Simulation summary

At the r2SCAN level, BaZr3N4 in P63/mmc shows a field gradient Vzz (Ba) of -36.2 ×10²¹ V/m², a field gradient's asymmetry (Ba) of 0.00, a quadrupole coupling size (Ba) of 206 MHz and a highest NQR line (Ba) of 103 MHz.
According to r²SCAN+U, Bi25TiO39 in P1 has a field gradient Vzz (Ti) of -1.23 ×10²¹ V/m², a field gradient's asymmetry (Ti) of 0.63, a quadrupole coupling size (Ti) of 7.37 MHz and a highest NQR line (Ti) of 1.51 MHz.
According to r2SCAN, Cd(BH4)2 in P42nm has a field gradient Vzz (Cd) of -1.62 ×10²¹ V/m², a field gradient's asymmetry (Cd) of 0.48, a field gradient Vzz (B) of 1.01 ×10²¹ V/m², a field gradient's asymmetry (B) of 0.33, a quadrupole coupling size (B) of 0.988 MHz and a highest NQR line (B) of 0.503 MHz.
According to r²SCAN+rVV10, CaIn6Te10 in C2 has a field gradient Vzz (Ca) of -0.85 ×10²¹ V/m², a field gradient's asymmetry (Ca) of 0.41, a quadrupole coupling size (Ca) of 0.839 MHz and a highest NQR line (Ca) of 0.177 MHz.
According to r²SCAN+rVV10, TlAuZrSe3 in P21/m has a field gradient Vzz (Tl) of 4.60 ×10²¹ V/m², a field gradient's asymmetry (Tl) of 0.88, a field gradient Vzz (Zr) of -4.50 ×10²¹ V/m², a field gradient's asymmetry (Zr) of 0.46, a quadrupole coupling size (Zr) of 19.1 MHz and a highest NQR line (Zr) of 5.53 MHz.
According to r²SCAN+rVV10, Na3Sr2PaTe6 in C2/m has a field gradient Vzz (Sr) of 1.02 ×10²¹ V/m², a field gradient's asymmetry (Sr) of 0.17, a quadrupole coupling size (Sr) of 7.51 MHz, a highest NQR line (Sr) of 1.25 MHz, a field gradient Vzz (Pa) of -3.72 ×10²¹ V/m² and a field gradient's asymmetry (Pa) of 0.56.
At the r2SCAN level, Sc4Pd2AuGa in R-3m shows a field gradient Vzz (Pd) of 0.40 ×10²¹ V/m², a field gradient's asymmetry (Pd) of 0.00, a quadrupole coupling size (Pd) of 6.35 MHz, a highest NQR line (Pd) of 1.91 MHz, a field gradient Vzz (Ga) of -1.51 ×10²¹ V/m² and a field gradient's asymmetry (Ga) of 0.00.
At the r2SCAN level, NaCr2RhO8 in C2/m shows a field gradient Vzz (Na) of -0.77 ×10²¹ V/m², a field gradient's asymmetry (Na) of 0.78, a quadrupole coupling size (Na) of 1.93 MHz, a highest NQR line (Na) of 1.06 MHz, a field gradient Vzz (Cr) of 2.24 ×10²¹ V/m² and a field gradient's asymmetry (Cr) of 0.51.
According to r²SCAN+U, Fr4NpO5 in I4 has a field gradient Vzz (Fr) of 27.5 ×10²¹ V/m² and a field gradient's asymmetry (Fr) of 0.95.
According to r2SCAN, TiAgAuIn in I-4m2 has a field gradient Vzz (Ti) of 0.36 ×10²¹ V/m², a field gradient's asymmetry (Ti) of 0.00, a quadrupole coupling size (Ti) of 2.18 MHz, a highest NQR line (Ti) of 0.467 MHz, a field gradient Vzz (Ag) of 0.28 ×10²¹ V/m² and a field gradient's asymmetry (Ag) of 0.00.
According to r²SCAN+rVV10, Ba3CaTe4 in Cmmm has a field gradient Vzz (Ca) of 0.22 ×10²¹ V/m², a field gradient's asymmetry (Ca) of 0.22, a quadrupole coupling size (Ca) of 0.221 MHz and a highest NQR line (Ca) of 0.047 MHz.
According to r²SCAN+rVV10, YSc2Te in Cmcm has a field gradient Vzz (Y) of 5.81 ×10²¹ V/m², a field gradient's asymmetry (Y) of 0.65, a field gradient Vzz (Sc) of -1.24 ×10²¹ V/m², a field gradient's asymmetry (Sc) of 0.62, a quadrupole coupling size (Sc) of 6.59 MHz and a highest NQR line (Sc) of 1.36 MHz.
At the r²SCAN+U level, K4Np3MoO12 in C2/m shows a field gradient Vzz (Mo) of 1.40 ×10²¹ V/m², a field gradient's asymmetry (Mo) of 0.70, a quadrupole coupling size (Mo) of 0.744 MHz and a highest NQR line (Mo) of 0.207 MHz.
According to r²SCAN+rVV10, (NH4)2TiP4O13 in P-1 has a field gradient Vzz (Ti) of 2.14 ×10²¹ V/m², a field gradient's asymmetry (Ti) of 0.96, a quadrupole coupling size (Ti) of 12.8 MHz and a highest NQR line (Ti) of 2.47 MHz.
According to r²SCAN+rVV10, Cs2Se in Fdd2 has a field gradient Vzz (Cs) of -7.42 ×10²¹ V/m², a field gradient's asymmetry (Cs) of 0.98, a quadrupole coupling size (Cs) of 0.615 MHz, a highest NQR line (Cs) of 0.118 MHz, a field gradient Vzz (Se) of 2.27 ×10²¹ V/m² and a field gradient's asymmetry (Se) of 0.09.
At the r2SCAN level, Sc4RhAu3 in Pmmm shows a field gradient Vzz (Rh) of 2.46 ×10²¹ V/m² and a field gradient's asymmetry (Rh) of 0.61.
At the r2SCAN level, Zr4BiSbAs2 in P-6m2 shows a field gradient Vzz (Bi) of -11.7 ×10²¹ V/m², a field gradient's asymmetry (Bi) of 0.00, a quadrupole coupling size (Bi) of 120 MHz, a highest NQR line (Bi) of 19.9 MHz, a field gradient Vzz (Sb) of -4.66 ×10²¹ V/m² and a field gradient's asymmetry (Sb) of 0.00.
According to r2SCAN, Y2Pt4In3Ge in P-4m2 has a field gradient Vzz (Y) of 8.41 ×10²¹ V/m², a field gradient's asymmetry (Y) of 0.19, a field gradient Vzz (Ge) of -3.27 ×10²¹ V/m², a field gradient's asymmetry (Ge) of 0.00, a quadrupole coupling size (Ge) of 15.5 MHz and a highest NQR line (Ge) of 2.59 MHz.
At the r2SCAN level, Nb2MnPt3 in Cmmm shows a field gradient Vzz (Nb) of -0.91 ×10²¹ V/m², a field gradient's asymmetry (Nb) of 0.36, a quadrupole coupling size (Nb) of 7.04 MHz, a highest NQR line (Nb) of 1.16 MHz, a field gradient Vzz (Mn) of -0.28 ×10²¹ V/m² and a field gradient's asymmetry (Mn) of 0.22.
According to r²SCAN+U, ZnVP2O7 in P-1 has a field gradient Vzz (Zn) of 7.82 ×10²¹ V/m², a field gradient's asymmetry (Zn) of 0.42, a quadrupole coupling size (Zn) of 23.1 MHz, a highest NQR line (Zn) of 6.71 MHz, a field gradient Vzz (V) of -2.11 ×10²¹ V/m² and a field gradient's asymmetry (V) of 0.74.
At the r2SCAN level, Ba2ZnIn4Ga3 in P-4m2 shows a field gradient Vzz (Ba) of 3.78 ×10²¹ V/m², a field gradient's asymmetry (Ba) of 0.60, a quadrupole coupling size (Ba) of 21.6 MHz, a highest NQR line (Ba) of 11.4 MHz, a field gradient Vzz (Zn) of -4.19 ×10²¹ V/m² and a field gradient's asymmetry (Zn) of 0.00.
According to r²SCAN+rVV10, GaNb4Te4Se4 in F-43m has a field gradient Vzz (Ga) of -1.55 ×10²¹ V/m², a field gradient's asymmetry (Ga) of 0.61, a quadrupole coupling size (Ga) of 6.41 MHz, a highest NQR line (Ga) of 3.39 MHz, a field gradient Vzz (Nb) of -4.73 ×10²¹ V/m² and a field gradient's asymmetry (Nb) of 0.52.
At the r²SCAN+rVV10 level, CsCdSnCl5 in C2/c shows a field gradient Vzz (Sn) of -9.37 ×10²¹ V/m² and a field gradient's asymmetry (Sn) of 0.19.
According to r2SCAN, SrPd4In2 in I4/mcm has a field gradient Vzz (Sr) of 9.88 ×10²¹ V/m², a field gradient's asymmetry (Sr) of 0.00, a quadrupole coupling size (Sr) of 72.8 MHz, a highest NQR line (Sr) of 12.1 MHz, a field gradient Vzz (Pd) of 6.38 ×10²¹ V/m² and a field gradient's asymmetry (Pd) of 0.48.
At the r2SCAN level, ErTi2Ga4 in I4/mmm shows a field gradient Vzz (Ti) of -2.50 ×10²¹ V/m², a field gradient's asymmetry (Ti) of 0.00, a quadrupole coupling size (Ti) of 14.9 MHz, a highest NQR line (Ti) of 3.20 MHz, a field gradient Vzz (Ga) of -6.65 ×10²¹ V/m² and a field gradient's asymmetry (Ga) of 0.37.
According to r2SCAN, Cs2Bi2Ga2O7 in P-3m1 has a field gradient Vzz (Cs) of 4.46 ×10²¹ V/m², a field gradient's asymmetry (Cs) of 0.00, a quadrupole coupling size (Cs) of 0.370 MHz, a highest NQR line (Cs) of 0.079 MHz, a field gradient Vzz (Bi) of -50.5 ×10²¹ V/m² and a field gradient's asymmetry (Bi) of 0.00.
According to r2SCAN, La12Fe6Ge in Im-3 has a field gradient Vzz (La) of -10.2 ×10²¹ V/m², a field gradient's asymmetry (La) of 0.74, a quadrupole coupling size (La) of 50.6 MHz, a highest NQR line (La) of 10.2 MHz, a field gradient Vzz (Fe) of 2.60 ×10²¹ V/m² and a field gradient's asymmetry (Fe) of 0.41.
According to r2SCAN, Tl2PbOsO6 in R-3 has a field gradient Vzz (Tl) of 6.92 ×10²¹ V/m², a field gradient's asymmetry (Tl) of 0.00, a field gradient's asymmetry (Pb) of 0.00, a field gradient Vzz (O) of 2.47 ×10²¹ V/m² and a field gradient's asymmetry (O) of 0.59.
At the r²SCAN+rVV10 level, Ag2GeTeS2 in Imm2 shows a field gradient Vzz (Te) of -51.9 ×10²¹ V/m², a field gradient's asymmetry (Te) of 0.46, a field gradient Vzz (S) of 13.5 ×10²¹ V/m², a field gradient's asymmetry (S) of 0.04, a quadrupole coupling size (S) of 22.6 MHz and a highest NQR line (S) of 11.3 MHz.
According to r2SCAN, LaRhIrSb2 in P4/nmm has a field gradient Vzz (La) of 2.40 ×10²¹ V/m², a field gradient's asymmetry (La) of 0.00, a quadrupole coupling size (La) of 12.0 MHz, a highest NQR line (La) of 2.56 MHz, a field gradient Vzz (Rh) of -4.75 ×10²¹ V/m² and a field gradient's asymmetry (Rh) of 0.00.
According to r2SCAN, BaCeZn2Si2 in P-3m1 has a field gradient Vzz (Ba) of -8.41 ×10²¹ V/m², a field gradient's asymmetry (Ba) of 0.02, a quadrupole coupling size (Ba) of 48.0 MHz, a highest NQR line (Ba) of 24.0 MHz, a field gradient Vzz (Zn) of 6.72 ×10²¹ V/m² and a field gradient's asymmetry (Zn) of 0.00.
At the r2SCAN level, Ti2NbNi2 in P4/mbm shows a field gradient Vzz (Ti) of -0.28 ×10²¹ V/m², a field gradient's asymmetry (Ti) of 0.80, a quadrupole coupling size (Ti) of 1.70 MHz, a highest NQR line (Ti) of 0.338 MHz, a field gradient Vzz (Nb) of 9.94 ×10²¹ V/m² and a field gradient's asymmetry (Nb) of 0.00.